{"compound": "Fe3Si4", "space_group": "#139", "method": "r2SCAN meta-GGA", "conventional cell volume [Å³]": 150.7, "number of formula units Z": 2, "volume per atom [Å³]": 10.76}
{"compound": "GdAlO2", "space_group": "#123", "method": "r2SCAN meta-GGA", "conventional cell volume (Z = 5) [Å³]": 250.6}
{"compound": "ordered Sn0.5Ge0.5Se0.5Te0.5", "space_group": "#99", "method": "WC", "conventional cell volume [Å³]": 110.5, "number of atoms in the cell": 4}
{"compound": "Li2ZnSi", "space_group": "#216", "method": "PET-OMAD-S (machine-learned potential)", "conventional cell volume [Å³]": 213.1, "number of formula units Z": 4}
{"compound": "AlIn2N2P", "space_group": "#119", "method": "DFT (PBEsol)", "conventional cell volume (Z = 2) [Å³]": 193.6}
{"compound": "Pt", "method": "r2SCAN meta-GGA", "conventional cell volume [Å³]": 61.30, "number of atoms in the cell": 4}
{"compound": "ZrGeO4", "space_group": "P4/nbm", "method": "DFT (PBE)", "conventional cell volume [Å³]": 127.2, "number of formula units Z": 2, "volume per atom [Å³]": 10.60}
{"compound": "CSe2", "space_group": "#62", "method": "rVV10", "conventional cell volume [Å³]": 337.7, "number of formula units Z": 4}
{"compound": "AuCoP", "space_group": "F-43m", "method": "r2SCAN meta-GGA", "conventional cell volume (Z = 4) [Å³]": 181.0}
{"compound": "Y2ScGaN4", "space_group": "#160", "method": "DFT (PBEsol)", "conventional cell volume (hexagonal axes) [Å³]": 294.3, "number of formula units Z": 3, "volume per atom [Å³]": 12.26}
{"compound": "cubic BaSnO3", "method": "DFT (PBE)", "conventional cell volume [Å³]": 74.72, "number of formula units Z": 1}
{"compound": "PtNiAl3", "space_group": "#156", "method": "CHGNet 0.3.0 (machine-learned potential)", "conventional cell volume [Å³]": 75.61, "number of formula units Z": 1, "volume per atom [Å³]": 15.12}